When MgInSnPb (P4mm) is calculated with DFT-r2SCAN (remark: doubtful), the average vF is 10.73 10⁵ m/s.

When Sc2Cr2C3 (C2/m) is calculated with DFT-r2SCAN, the modulus of rigidity is 94.2 GPa, the tensile modulus is 239 GPa, the lateral contraction ratio ν is 0.27, the mass per unit volume is 4.65 g/cm^3, the B is 171 GPa and the AU is 0.23.

When a NiZr/amorphous HfO2 gate stack is calculated with r2SCAN with HSE06 band edges (remark: a learned potential made the glass; doubtful), the hole Schottky barrier is 4.223 eV.

When Al1 Ir4 Sn3 Y2 (P-4m2) is calculated with DFT-r2SCAN, the Bader volume averaged over Y sites is 16.2 Å³, the Bader volume averaged over Ir sites is 26.6 Å³, the Bader volume averaged over Al sites is 7.5 Å³ and the Bader volume averaged over Sn sites is 18.6 Å³.

We ran DFT-r2SCAN on ordered W0.5Mo0.5B (Amm2) and found that its plasma energy ħω_p is 7.06 eV, its Fermi velocity vF (rms) is 7.00 ×10⁵ m/s, its ρλ is 7.34 ×10⁻¹⁶ Ω m², its minimum plasma frequency is 6.27 eV, its ωp,max is 7.82 eV and its resistivity–mean free path product along the best axis is 5.75 ×10⁻¹⁶ Ω m².

When KCu3O2(AsO4)2 (C2/m) is calculated with DFT-r2SCAN, the energy above the convex hull is 104 meV atom⁻¹, the atomisation energy per atom is 3.93 eV per atom and the mass per unit volume is 4.25 g/cm^3.

When Hf1 O9 Rh2 Sr4 (P321) is calculated with DFT-r2SCAN, the calculated bandgap energy is 2.36 eV.

When K2In2Sb2O (C2/m) is calculated with r2SCAN+rVV10, the average volume per atom is 28.6 Å^3/atom.

When Cl6 O1 S1 Ti1 (P-1) is calculated with rev-vdW-DF2, the average volume per atom is 24.2 Å^3/atom.

When Ge2 O6 Tc1 (Pbcn) is calculated with DFT-HSE06, the calculated direct band gap is 3.12 eV.

When Cu2 In1 (Cmcm) (+0.5% isotropic strain within the (001) plane) is calculated with CHGNet 0.3.0 (machine-learned potential), the lowest optical-branch frequency at the BZ center (negative for an imaginary mode) is 28.02 cm⁻¹.

We ran DFT-r2SCAN on a dilute Mn impurity in Ru9 Sb8 Zn7 (Fm-3m) (remark: it replaces Zn) and found that its dissolution enthalpy under solute-saturated conditions is -0.15 eV, its relaxation volume ΔV_rel is 0.6 Å³ per solute atom and its magnetic moment m of the solute is 3.1 μ_B.

When Al1 Si1 Sr1 (P-6m2) is calculated with DFT-r2SCAN, the modulus of rigidity is 43 GPa and the tensile modulus is 103 GPa.

We ran PBEsol+DMFT on Sc2Pd3In2 (R-3m) and found that its largest local d moment surviving at long times in the paramagnet is 0.023 μ_B, its highest instantaneous on-site magnetic moment of the d electrons is 0.714 μ_B and its quasiparticle mass enhancement is 1.005.

When YWN3 (P21/m) (at 300 K) is calculated with DFT-r2SCAN, the lattice thermal conductivity along the a axis within a single 100 nm grain is 3.6 W/m·K, the intragrain lattice thermal conductivity along b for a grain size of 100 nm is 9.4 W/m·K and the lattice thermal conductivity along the c axis within a single 100 nm grain is 4.2 W/m·K.

When hole transport in Au1 Cu1 Se3 Te1 (P21/m) is calculated with r2SCAN + SOC (remark: The undoped crystal's own electrons and holes change the coefficient by 10 μV/K or more up to 10¹⁹ per cm³ at 300 K, up to 10²⁰ at 600 K and up to 10²⁰ at 900 K, and the second set's often at heavier doping and lower temperature too. Those values, of which some even have their sign reversed, hang on the gap, and on giving electrons and holes the same relaxation time. r2SCAN usually makes a gap too narrow. HSE06 gives these bands a gap of 0.37 eV), the thermopower at 900 K for a doping level of 1e+18 cm⁻³ is -22 uV/K, the thermopower at 900 K for a doping level of 1e+20 cm⁻³ is 99 uV/K and the thermopower at 900 K for a doping level of 1e+21 cm⁻³ is 106 uV/K.

We ran HSE06 + SOC on n-type conduction in La1 Mo1 N3 (R3c) and found that its thermopower at 600 K for a doping level of 1e+18 cm⁻³ is -719 uV/K, its thermopower at 600 K for a doping level of 1e+19 cm⁻³ is -521 uV/K, its thermopower at 600 K for a doping level of 1e+20 cm⁻³ is -325 uV/K and its thermopower at 600 K for a doping level of 1e+21 cm⁻³ is -150 uV/K.

When Nb2Co3Zn (P63/mmc) is calculated with DFT-r2SCAN, the magnetization M is 1.08 μB per atom.

When a cubic RbI(100)/rhombohedral BaSnF6(10-10) stack is calculated with r2SCAN+rVV10 with HSE06 band edges, the valence band discontinuity ΔEv (positive if higher in RbI) is 5.21 eV and the conduction band discontinuity ΔEc (positive if higher in RbI) is 2.06 eV.

We ran TASK on Ruddlesden-Popper Ca4Ti3O10 and found that its calculated min. direct gap minus Eg (TASK mGGA) is 0.04 eV.

We ran DFT-r2SCAN on As1 O5 Sb1 (P212121) and found that its dimensionless Fröhlich coupling strength for electrons is 1.79, its conduction-band polaron binding energy is 121 meV, its effective mass of the electron polaron is 0.60 m₀, its Frohlich coupling strength for holes is 8.87 and its mean energy of the longitudinal polar phonons is 66 meV.

We ran DFT-HSE06 on Ge_{Al} in Al2 Ge1 Se1 (I-42d) and found that its (1+/0) thermodynamic transition level above the valence band edge is 1.36 eV, its donor ionization energy (1+/0) is 0.46 eV, its acceptor ionization energy (0/1-) is 1.56 eV and its (0/1-) thermodynamic transition level below the conduction band edge is 0.25 eV.

When C10H4Cl5NO2S (P-1) (ε_[001] = -1%, uniaxial) is calculated with rVV10, the CBM effective mass is 4.38 m₀.

When wurtzite GaP (P63mc) is calculated with DFT-PBEsol, the highest Γ-point phonon frequency of the simulation cell is 379.5 cm⁻¹.